Computed values

Within revPBE, C49 ZrSi$_{2}$ is found to have a cell volume of 204.0 Å³, a number of atoms in the cell of 12 and a volume per atom of 17.00 Å³.

gadolinium manganese silicide (GdMnSi$_{2}$) (space group I4$_{1}$/amd, No. 141) was studied in PBE+U, where its cell volume equals 552.0 Å³ and its number of formula units Z equals 8.

the Mo-Al compound MoAl$_{7}$ (space group P2/m, No. 10) was studied in TPSS, where its cell volume V (8 atoms) equals 125.8 Å³ and its volume per atom equals 15.72 Å³.

lead zinc selenide (PbZnSe$_{2}$) (space group P6$_{3}$mc, No. 186) was studied in r2SCAN, where its volume of the conventional unit cell (Z = 2) equals 238.3 Å³.